DFT results

Calculations on Na2PbSnCl6 [No. 146] (-3% strain applied along the [0001] axis) with DFT-PBEsol yield a total energy per atom referenced to zero strain of 1.011 meV/atom and a uniaxial stress (tension positive) of -0.375 GPa. With r2SCAN+U, we obtain for spinel ZnMn2O4 (T/K = 600) a lattice thermal conductivity κL of an individual 100 nm crystallite along the a axis of 7.0 W/(m·K), an intragranular κ_lat along the b axis (grain size 100 nm) of 7.0 W/(m·K) and a grain-interior phonon thermal conductivity parallel to c at 100 nm grain size of 3.6 W/(m·K).